DFT results

r2SCAN run on NbGa (Cmcm) finished: energy above the convex hull = 9 meV/atom, energy of cohesion = 5.05 eV per atom, DOS at the Fermi level = 0.24 per eV per atom, Sommerfeld parameter γ from the bare DOS at EF = 1.12 mJ/(mol K²), mass density = 8.20 g cm⁻³
r2SCAN+rVV10 run on Cs2KNp2S7 (I4/mmm) finished: energy above the convex hull = 118 meV/atom, energy of cohesion = 4.26 eV per atom, DOS at the Fermi level = 0.18 per eV per atom, Sommerfeld parameter γ from the bare DOS at EF = 5.0 mJ/(mol K²), mass density = 4.57 g cm⁻³, spin-orbit-corrected formation energy per atom = -1.460 eV per atom
r2SCAN run on Hf4NbZn5 (P4/mmm) finished: energy above the convex hull = 60 meV/atom, energy of cohesion = 4.10 eV per atom, DOS at the Fermi level = 0.22 per eV per atom, Sommerfeld parameter γ from the bare DOS at EF = 5.2 mJ/(mol K²), mass density = 10.87 g cm⁻³, spin-orbit-corrected formation energy per atom = -0.176 eV per atom
r2SCAN run on Li3Pa2US6 (C2/m) finished: energy above the convex hull = 56 meV/atom, energy of cohesion = 5.10 eV per atom, DOS at the Fermi level = 0.49 per eV per atom, Sommerfeld parameter γ from the bare DOS at EF = 14.0 mJ/(mol K²), mass density = 6.12 g cm⁻³, spin-orbit-corrected formation energy per atom = -1.702 eV per atom
r2SCAN+rVV10 run on NdPdScTe3 (P21/m) (remark: 4f levels left out) finished: energy above the convex hull = 0.0 meV/atom, DOS at the Fermi level = 0.06 per eV per atom, Sommerfeld parameter γ from the bare DOS at EF = 0.90 mJ/(mol K²), mass density = 7.09 g cm⁻³, spin-orbit-corrected formation energy per atom = -1.363 eV per atom
r2SCAN run on ThIrIn5 (P4/mmm) finished: energy above the convex hull = 0.0 meV/atom, energy of cohesion = 4.03 eV per atom, DOS at the Fermi level = 0.53 per eV per atom, Sommerfeld parameter γ from the bare DOS at EF = 8.68 mJ/(mol K²), mass density = 9.91 g cm⁻³, spin-orbit-corrected formation energy per atom = -0.445 eV per atom
r2SCAN run on NpCoC2 (Amm2) finished: energy above the convex hull = 0.0 meV/atom, energy of cohesion = 6.30 eV per atom, DOS at the Fermi level = 0.40 per eV per atom, Sommerfeld parameter γ from the bare DOS at EF = 3.76 mJ/(mol K²), mass density = 10.72 g cm⁻³, spin-orbit-corrected formation energy per atom = -0.205 eV per atom
r2SCAN run on Ti2WSn (P4/mmm) finished: energy above the convex hull = 43 meV/atom, energy of cohesion = 5.40 eV per atom, DOS at the Fermi level = 0.59 per eV per atom, Sommerfeld parameter γ from the bare DOS at EF = 5.60 mJ/(mol K²), mass density = 9.60 g cm⁻³, spin-orbit-corrected formation energy per atom = -0.239 eV per atom